NbPt₈Al₂ (space group C2/m, No. 12)
functional: DFT (r2SCAN)
hull distance: 68 meV atom⁻¹
cohesion energy: 6.08 eV/atom
total DOS at the Fermi energy: 0.60 per eV per atom
bare Sommerfeld coefficient: 15.6 mJ/(mol K²)
mass density: 17.02 g/cm³
energy of formation including the spin-orbit interaction: -0.685 eV/atom

Mg5Pt4Au (space group P4/mmm)
functional: DFT (r2SCAN)
hull distance: 5 meV atom⁻¹
cohesion energy: 4.32 eV/atom
total DOS at the Fermi energy: 0.22 per eV per atom
bare Sommerfeld coefficient: 5.1 mJ/(mol K²)
mass density: 11.52 g/cm³
energy of formation including the spin-orbit interaction: -0.817 eV/atom

Co₃Be₂Si (space group P-3m1, No. 164)
functional: DFT (r2SCAN)
hull distance: 0.0 meV atom⁻¹
cohesion energy: 4.84 eV/atom
total DOS at the Fermi energy: 0.24 per eV per atom
bare Sommerfeld coefficient: 3.36 mJ/(mol K²)
mass density: 6.80 g/cm³

MoWN₂ (space group P-6m2, No. 187)
functional: PBEsol+DMFT
linear specific heat coefficient γ: 7.376 mJ/(mol K²)

LaIrPd (space group Imma, No. 74)
functional: PBEsol+DMFT
linear specific heat coefficient γ: 4.338 mJ/(mol K²)

Sr2Pt3Al4Ge (space group P-4m2)
functional: DFT (r2SCAN)
hull distance: 87 meV atom⁻¹
cohesion energy: 4.79 eV/atom
total DOS at the Fermi energy: 0.49 per eV per atom
bare Sommerfeld coefficient: 11.5 mJ/(mol K²)
mass density: 7.81 g/cm³
energy of formation including the spin-orbit interaction: -0.884 eV/atom

amorphous Hf70Cu30
functional: DFT (r2SCAN)
remark: a learned potential made the glass
phonon entropy Sph (T = 300 K): 5.09 k_B per atom
zero-point energy per atom: 22.0 meV atom⁻¹

Ba₃Y₂OsO₉ (space group P-3m1, No. 164)
functional: DFT (r2SCAN)
hull distance: 6 meV atom⁻¹
cohesion energy: 6.10 eV/atom
total DOS at the Fermi energy: 0.38 per eV per atom
bare Sommerfeld coefficient: 13.5 mJ/(mol K²)
mass density: 6.64 g/cm³
energy of formation including the spin-orbit interaction: -2.906 eV/atom

Ta₂NbW₅ (space group Fmmm, No. 69)
functional: PBEsol+DMFT
linear specific heat coefficient γ: 7.792 mJ/(mol K²)

La₃RuPb (space group Pm-3m, No. 221)
functional: PBEsol+DMFT
linear specific heat coefficient γ: 7.925 mJ/(mol K²)

Au₄SnP₁₀ (space group R3m, No. 160)
functional: DFT (r2SCAN)
hull distance: 1 meV atom⁻¹
cohesion energy: 3.52 eV/atom
total DOS at the Fermi energy: 0.03 per eV per atom
bare Sommerfeld coefficient: 0.9 mJ/(mol K²)
mass density: 6.88 g/cm³
energy of formation including the spin-orbit interaction: -0.140 eV/atom

Y₄CuIr₃ (space group Im-3m, No. 229)
functional: PET-OMAD-S (machine-learned potential)
directionally averaged linear coefficient of thermal expansion (CTE) at 300 K: 10.26 ppm/°C
mean Gruneisen parameter ⟨γ⟩ (300 K): 1.760
Cp at 300 K: 196.32 J/(mol K)
entropy at 298.15 K: 323.28 J/(mol K)

BaYPdNiO₅ (space group P4mm, No. 99), at 5 GPa
functional: PBEsol+DMFT
linear specific heat coefficient γ: 15.066 mJ/(mol K²)

PtNi₃ (space group R-3m, No. 166), +3% shear strain between [1-100] and [0001]
functional: PBEsol+DMFT
linear specific heat coefficient γ: 71.84 mJ/(mol K²)

HfRhIrZn (space group F-43m, No. 216)
functional: DFT (r2SCAN)
hull distance: 0.0 meV atom⁻¹
cohesion energy: 5.96 eV/atom
total DOS at the Fermi energy: 0.11 per eV per atom
bare Sommerfeld coefficient: 1.04 mJ/(mol K²)
mass density: 14.66 g/cm³
energy of formation including the spin-orbit interaction: -0.855 eV/atom

NbNi₈Pt₃ (space group P3m1, No. 156)
functional: DFT (r2SCAN)
hull distance: 81 meV atom⁻¹
cohesion energy: 5.22 eV/atom
total DOS at the Fermi energy: 0.81 per eV per atom
bare Sommerfeld coefficient: 22.9 mJ/(mol K²)
mass density: 13.08 g/cm³
energy of formation including the spin-orbit interaction: -0.163 eV/atom

Ag₉Au₂Zn (space group P4/mmm, No. 123)
functional: DFT (r2SCAN)
hull distance: 22 meV atom⁻¹
cohesion energy: 2.89 eV/atom
total DOS at the Fermi energy: 0.26 per eV per atom
bare Sommerfeld coefficient: 7.3 mJ/(mol K²)
mass density: 11.61 g/cm³
energy of formation including the spin-orbit interaction: -0.041 eV/atom

HfTi₂N₂ (space group C2/m, No. 12)
functional: PBEsol+DMFT
linear specific heat coefficient γ: 5.745 mJ/(mol K²)

LiMnI₄ (space group P2/m, No. 10)
functional: r²SCAN+U+rVV10
hull distance: 74 meV atom⁻¹
total DOS at the Fermi energy: 0.49 per eV per atom
bare Sommerfeld coefficient: 6.96 mJ/(mol K²)
mass density: 4.93 g/cm³
energy of formation including the spin-orbit interaction: -0.806 eV/atom

Nb₂TiMo (space group P4/mmm, No. 123)
functional: PBEsol+DMFT
linear specific heat coefficient γ: 15.000 mJ/(mol K²)

Ir₃Pd₂Cu (space group P-3m1, No. 164), at 3 GPa
functional: PBEsol+DMFT
linear specific heat coefficient γ: 17.886 mJ/(mol K²)

TiW₂C₂ (space group Immm, No. 71)
functional: PBEsol+DMFT
linear specific heat coefficient γ: 5.210 mJ/(mol K²)

Tb3Zn11 (space group Immm)
functional: DFT (r2SCAN)
hull distance: 0.0 meV atom⁻¹
total DOS at the Fermi energy: 0.41 per eV per atom
bare Sommerfeld coefficient: 13.4 mJ/(mol K²)
mass density: 8.14 g/cm³

Rb₃Mn₂Br₈ (space group R-3m, No. 166)
functional: r²SCAN+U+rVV10
hull distance: 82 meV atom⁻¹
total DOS at the Fermi energy: 0.58 per eV per atom
bare Sommerfeld coefficient: 17.9 mJ/(mol K²)
mass density: 3.69 g/cm³